First-principles data

hexagonal YSc<sub>5</sub>In<sub>3</sub> (P6<sub>3</sub>/mcm) by r2SCAN meta-GGA -> worst-axis resistivity scaling figure of merit ρ<sub>0</sub> × λ 31.1 ×10⁻¹⁶ Ω m², spin polarization P of the electric current 39 %
tetragonal DyCo4B4 (dysprosium cobalt boride) (P42/nmc) by r2SCAN meta-GGA -> worst-axis resistivity scaling figure of merit ρ<sub>0</sub> × λ 45.6 ×10⁻¹⁶ Ω m²